DFT results

* CuSe2 [P63/mmc]: r²SCAN free-carrier plasma frequency 4.38 eV, Fermi velocity vF (rms) 5.71 ×10⁵ m/s, resistivity–mean free path product (ρλ) 15.3 ×10⁻¹⁶ Ω m², plasma frequency along the direction where it is lowest 3.97 eV, max. plasma freq. 5.11 eV, ρλ product along the best axis 11.7 ×10⁻¹⁶ Ω m²; vs lab value: CuSe2 (phase not stated): plasma energy 5.4 eV (approximate, free-carrier part with interband transitions removed, reflectivity Drude-oscillator fit)
* Ta4AlC3(0001)/Ba3P2O8(0001): r2SCAN+rVV10 (remark: this method failed a lab check: work of separation) interfacial work of separation 0.38 J m⁻²
* rhombohedral RbBe2NpCl8 [R-3]: r2SCAN+rVV10 E(VB) − E(VB−1) in the spin channel of the valence-band maximum 0.11 eV, energy distance to the opposite-spin VBM 1.46 eV
* Hf4ZnPN2 [P-6m2]: r²SCAN product of resistivity and electron mean free path along the least favourable axis 34.0 ×10⁻¹⁶ Ω m²
* CaGeBr4 [C2/m]: rVV10 G_VRH 9.70 GPa, E_VRH 24.98 GPa, Hill-averaged Poisson ratio 0.288
* monoclinic Ni3Pd4 [C2/m]: r²SCAN avg. Bader vol. (Ni) 11.0 Å³, avg. Bader vol. (Pd) 15.0 Å³
* triclinic V2O5 [P-1]: r²SCAN average electron effective mass 2.90 mₑ
* monoclinic BaCo2Cl6 [C2/c]: r2SCAN+U+rVV10 size of the Co NMR quadrupolar coupling CQ 41.5 MHz, highest-frequency Co NQR line 8.74 MHz
* orthorhombic W3Rh5 [Amm2]: r²SCAN stiffness matrix element C11 582 GPa, stiffness matrix element C12 186 GPa, stiffness matrix element C13 204 GPa, stiffness matrix element C22 557 GPa, stiffness matrix element C23 185 GPa, stiffness matrix element C33 518 GPa
* rhombohedral Ag2TcI6 [R-3]: r2SCAN+rVV10 me* in the ab plane 1.7 mₑ, conduction-band effective mass along c 3.2 mₑ
* HfZr3Fe6Al2 [P3m1]: r²SCAN ρ_calc 7.67 g/cc, E_compound − E_competing phases 6 meV per atom, E_coh 5.20 eV/atom, total density of states (TDOS) at EF 0.53 per eV per atom
* tetragonal SrHfPd2 [P4/mmm]: MACE-MPA-0 (machine-learned potential) (remark: without LO-TO splitting) ω_max(Γ) 141 1/cm